Simulation summary

Formula & Symmetry & System & Functional & Remark & Result \\
\hline
Pr$_{2}$Ni$_{2}$In & P4/mbm & - & DFT (r2SCAN) & - & average Pr Bader charge 1.30 e; average Ni Bader charge -0.97 e; average In Bader charge -0.67 e \\
Y$_{2}$Ag$_{2}$Al & Immm & - & DFT (r2SCAN) & - & Y 4d contribution to N(E$_{F}$) in states per eV per Y atom 1.14; Ag 4d contribution to N(E$_{F}$) in states per eV per Ag atom 0.055; Al 3p contribution to N(E$_{F}$) in states per eV per Al atom 0.45 \\
ordered GeSe$_{0.875}$S$_{0.125}$ & P-1 & wavelength: 670, thickness: 2500, diameter: 30, bias: 5, gap: HSE06, bands: semilocal, hole mobility: 60, shift: -0.2 & a device simulation on DFT inputs & with an input set by hand & μ$_{p}$ in the photodiode 60.0 cm2/V·s \\
MgScPt & I4mm & - & DFT (r2SCAN) & - & in-plane ρ$_{0}$ × λ (⊥ c) 16.03 10⁻¹⁶ Ω m²; c-axis resistivity–mean free path product 44.00 10⁻¹⁶ Ω m² \\
C$_{17}$H$_{40}$N$_{8}$O$_{10}$ & C2 & - & r²SCAN+rVV10 & - & hull distance 82 meV/atom; cohesive energy (E$_{coh}$) 4.37 eV atom⁻¹; calculated density 1.42 g/cc \\
LaSc$_{2}$Ir$_{9}$ & R-3m & - & DFT (r2SCAN) & - & calculated band-gap energy 0.00 eV \\
CuFeCrO$_{3}$ & P-1 & - & r²SCAN+U & - & enthalpy of formation -1.63 eV atom⁻¹ \\
ordered Cd$_{0.8}$Zn$_{0.2}$S & R3m & - & DFT (r2SCAN) & - & calculated density 4.64 g/cc; energy relative to competing phases 24 meV/atom; cohesive energy (E$_{coh}$) 2.86 eV atom⁻¹ \\
Yb6TeO12 & R-3 & - & DFT (r2SCAN) & - & number of electrons in occupied 5p states per Te atom 1.3; occupied Te 5p band center relative to the valence band maximum -6.11 eV; number of electrons in occupied 2p states per O atom 4.9; occupied O 2p band center relative to the valence band maximum -2.77 eV \\
Hf$_{8}$RuTe$_{6}$ & Pmmn & - & DFT (r2SCAN) & - & B$_{0}$ 65 GPa \\
B$_{2}$AsP & P-4m2 & at T = 300 K & DFT (r2SCAN) & - & phonon thermal conductivity (κ$_{ph}$) 400 W m-1 K-1; κ$_{lat}$ without phonon-isotope scattering 430 W m-1 K-1; phonon thermal conductivity κ$_{ph}$ in grains of size 100 nm 70 W m-1 K-1; lattice thermal diffusivity 190 mm²/s; heat capacity at constant volume (C$_{v}$) 2.08 MJ/(m³ K); heat-capacity-weighted anharmonic phonon linewidth as a percentage of frequency 0.11 \\
BaAg2In & R-3m & - & DFT (r2SCAN) & - & interband part of Im ε(ω) at a photon energy of 3 eV 5.2; interband part of Im ε(ω) at a photon energy of 5 eV 4.2 \\
Y2ZnSe4 & Fd-3m & Se on Zn's site & r²SCAN+rVV10 with HSE06 band edges & further charges may be stable & zero-phonon transition energy for electron capture by the q = +1 defect 0.77 eV; relaxation energy for electron capture in charge state +1 0.41 eV; mean phonon energy ħω for electron capture at q = +1 20 meV; lower-bound estimate of the Huang–Rhys parameter S for electron trapping in charge state +1 20.8; classical electron capture barrier for charge state +1 0.08 eV; photoluminescence peak energy for radiative recombination of a conduction-band electron with the defect in charge state +1 0.36 eV \\
SrLa2Mn6Ge6 & I4/mmm & - & DFT (r2SCAN) & - & maximum integrated spin magnetization within an atomic sphere 3.74 μ_B; energy difference E$_{non}$-AM − E$_{AM}$ between the most stable non-altermagnetic and altermagnetic orders -4.1 meV per magnetic atom \\
Ta$_{6}$W & R-3 & - & DFT-PBEsol & - & total magnetic moment per atom 0.00 μB per atom \\
Cs3MgInSn3 & Pmn21 & - & hybrid DFT (HSE06) & - & calculated E$_{g}$^dir 1.08 eV; bandgap calculated with spin–orbit coupling (SOC) 0.78 eV \\